[PBEsol] MnO2 [Pnnm], neutral F interstitial, 24-atom cell: maximum displacement of a host atom from its unrelaxed position = 0.294 Å